| Formula | Symmetry | System | Functional | Remark | Calculated bandgap [eV] | measured |
|---|---|---|---|---|---|---|
| ErCsGeSe₃ | P2₁/m, no. 11 | - | r2SCAN+rVV10 | 4f levels left out | 1.20 | - |
| Ni₂BaAs₂ | C2/c, no. 15 | - | HSE06 | - | 0.00 | Ni2BaAs2 (phase not stated): band gap = 0 eV (a metal, no gap) |
| NiPd₂Pt₃Co₄ | P4/mmm, no. 123 | (110) facet, film thickness 7.5 Å | HSE06 | - | 0.00 | - |
| V₂PtCoSi₄ | Pm, no. 6 | - | vdW-DF-cx | - | 0.00 | - |
| PbGd2O2 | I4/mmm | - | HSE06 | - | 0.00 | - |
| PtPd₈Ba₃ | R-3m, no. 166 | - | r²SCAN | - | 0.00 | - |
| InAu₄La | F-43m, no. 216 | - | r²SCAN | - | 0.00 | - |
| RbCsSbF₅ | Cmcm, no. 63 | - | r²SCAN | - | 5.34 | - |
| RbFrS₂ | Imm2, no. 44 | - | HSE06 | - | 2.54 | - |
| Al₆Pd₅Ir | Immm, no. 71 | - | r²SCAN | - | 0.00 | - |
| Mo₂O₈P | P2₁2₁2₁, no. 19 | - | HSE06 | - | 0.00 | - |
| K6MnS4 | P63mc | - | HSE06 | - | 2.78 | - |
| Pd₄Ni₄PtFeV₂ | P1, no. 1 | - | HSE06 | doubtful: the cell isn't fully relaxed | 0.00 | - |
| Tl3ThCl7 | Cm | - | HSE06 | - | 4.76 | - |
| CuZn₃MnZr | R3m, no. 160 | - | PBEsol | - | 0.00 | - |
| PdHo₂RaO₅ | P4/mbm, no. 127 | - | HSE06 | 4f levels left out | 3.75 | - |